Calculated properties

formula & symmetry & theory & result \\
\hline
In$_{8}$Ra$_{8}$O$_{19}$ & Cm & the study of doping limits (r2SCAN, against HSE06's band edges) & upper limit of the Fermi level under n-type doping, measured down from the CBM 0.22 eV; p-type Fermi level limit above E$_{v}$ 1.30 eV \\
RbTlMgCl6 & P312 & r2SCAN+rVV10 & conduction-band effective mass parallel to the ab plane 1.1 m₀; electron mass parallel to the c-axis 1.4 m₀ \\
cubic PtAs$_{2}$(100)/cubic GeTe(100) & - & r2SCAN+rVV10 with HSE06 band edges & electron barrier from GeTe into PtAs$_{2}$ -0.363 eV \\
ψ-In$_{2}$Au$_{3}$ & - & r2SCAN & Au 5d partial density of states at the Fermi level per eV per Au atom 0.069; In 5s partial density of states at the Fermi level per eV per In atom 0.10; In 5p partial density of states at the Fermi level per eV per In atom 0.30 \\